Ti2Fe4Al3 (P-3m1) by r²SCAN -> magnetic moment at the Ti site -0.09 μB
AmSn3I8 (P3m1) by r2SCAN+rVV10 -> magnetic moment at the Am site 6.69 μB
Mg3MnNi2 (Fd-3m) by r²SCAN -> magnetic moment at the Mg site -0.05 μB, magnetic moment at the Mn site 3.39 μB, magnetic moment at the Ni site 0.40 μB
Cr2AmF12 (P-1) by r2SCAN+U+rVV10 -> magnetic moment at the Cr site 1.51 μB, magnetic moment at the Am site 4.63 μB